Calculated properties

* Ca2BC2N2(CN) (P1): r²SCAN+rVV10 energy relative to the most stable decomposition products 549 meV per atom